First-principles data

formula  symmetry  method  result
TiSnMoO7  P2_1/m  r2SCAN+rVV10  magnetic moment 0.00 μB per formula unit
GeTe  R-3m  r2SCAN+rVV10  magnetic moment per formula unit 0.00 μB